First-principles data

Ge3SeS5 (R3) by HSE06+D3(BJ) => cell volume (hexagonal axes) 518.5 Å³, number of atoms in the cell 27
MoTiGe2Si2 (C2, no. 5) by PBEsol => unit-cell volume 171.9 Å³, number of atoms in the cell 12
Mn2Ga2Ge (P-3m1) by HSE06 (remark: doubtful) => conventional cell volume 89.71 Å³, number of formula units Z 1
NbVInC (P-3m1) by HSE06 => unit cell volume 115.6 Å³, number of formula units Z 2
Pt-Pd-Tl-Cd compound Pt3Pd6Tl2Cd (C2/m, no. 12) by PBEsol => conventional cell volume 384.4 Å³, number of atoms in the cell 24
strontium tin nitride SrSn6N8 (Imm2, no. 44) by MACE-MPA-0 (machine-learned potential) => unit-cell volume (30 atoms) 586.3 Å³, volume per atom 19.54 Å³
TaW2 (P63/mmc) by r2SCAN+SOC => unit cell volume 207.7 Å³, number of formula units Z 4
lithium copper sulfide LiCuS (F-43m, no. 216) by PBEsol+U => unit cell volume 168.0 Å³, number of formula units Z 4, volume per atom 14.00 Å³
ZrSSe (P2_1/m, no. 11) by r2SCAN+D3(BJ) => unit-cell volume (Z = 2) 145.7 Å³
Mg2Co3Ni3C2 (Pmmm) by LDA => cell volume V (Z = 1) 102.5 Å³, volume per atom 10.25 Å³
Nb-Rh-Ir compound NbRh2Ir (P4/mmm, no. 123) by r2SCAN => unit cell volume 58.28 Å³, number of formula units Z 1, volume per atom 14.57 Å³
B1 barium telluride by r2SCAN => volume of the unit cell 352.8 Å³, number of atoms in the cell 8
sodium lithium titanium selenide Na2Li2TiSe4 (I-42m, no. 121) by r2SCAN+rVV10 => volume of the conventional unit cell 489.1 Å³, number of atoms in the cell 18, volume per atom 27.17 Å³
lanthanum silver tin sulfide La3AgSnS7 (P6_3, no. 173) by r2SCAN => cell volume V (24 atoms) 576.0 Å³
Zn2ZrTi2SnO10 (Cm) by r2SCAN => cell volume V (32 atoms) 396.3 Å³
barium rhodium phosphide BaRh4P4 (Cmmm, no. 65) by r2SCAN+rVV10 => cell volume V (Z = 2) 387.2 Å³, volume per atom 21.51 Å³